DFT results

We ran GFN1-xTB (tight binding) on monoclinic AlGaIn2N4 (space group Pm) and found that its unit-cell volume is 117.6 Å³ and its number of formula units Z is 1. We ran PET-OMAD-S (machine-learned potential) on scheelite-type strontium molybdate and found that its unit-cell volume is 344.6 Å³, its number of atoms in the cell is 24 and its volume per atom is 14.36 Å³. We ran r2SCAN+rVV10 on trigonal Ni6SbN2 (space group P-31m) and found that its unit-cell volume is 112.3 Å³, its number of formula units Z is 1 and its volume per atom is 12.48 Å³. When cubic YAgCs2Br6 (space group Fm-3m) is calculated with hybrid DFT (HSE06), the unit-cell volume is 1462 Å³ and the number of atoms in the cell is 40. When chalcopyrite LiGaTe2 (space group I-42d) is calculated with DFT (PBEsol), the unit-cell volume is 469.7 Å³ and the number of atoms in the cell is 16. When Li2NbBiO6 (space group R-3) is calculated with DFT (PBEsol), the unit-cell volume (hexagonal axes, 30 atoms) is 336.7 Å³. We ran r2SCAN+rVV10 on LiC8 (space group R3m) and found that its unit-cell volume (hexagonal axes) is 242.7 Å³, its number of formula units Z is 3 and its volume per atom is 8.990 Å³. We ran DFT (r2SCAN) on tetragonal Os2MnZr3 (space group P4/mmm) and found that its unit-cell volume (Z = 1) is 107.2 Å³ and its volume per atom is 17.87 Å³. When LiCuB2C2 (space group P-3m1) is calculated with DFT (PBE), the unit-cell volume (6 atoms) is 47.56 Å³. When orthorhombic Cu2Y (space group Imma) is calculated with vdW-DF2, the unit-cell volume (12 atoms) is 238.0 Å³. We ran DFT (r2SCAN) on Al2(PO4)(OH)3 (space group C2/m) and found that its unit-cell volume (Z = 4) is 495.0 Å³. When orthorhombic Si4CGe3 (space group Amm2) is calculated with PBE+D3(BJ), the unit-cell volume is 292.6 Å³, the number of formula units Z is 2 and the volume per atom is 18.29 Å³. We ran DFT (PBE) on orthorhombic CdAu4K2S4 (space group Ibam) and found that its unit-cell volume is 1146 Å³ and its number of formula units Z is 4. When tetragonal aluminum arsenide (space group P4_2/mnm) is calculated with GFN1-xTB (tight binding), the unit-cell volume (Z = 4) is 183.6 Å³. When monoclinic ReCrV8 (space group C2/m) is calculated with DFT (r2SCAN), the unit-cell volume is 262.5 Å³ and the number of formula units Z is 2. We ran DFT (PBEsol) on tetragonal PbIn (space group I-4m2) and found that its unit-cell volume is 114.9 Å³, its number of atoms in the cell is 4 and its volume per atom is 28.74 Å³.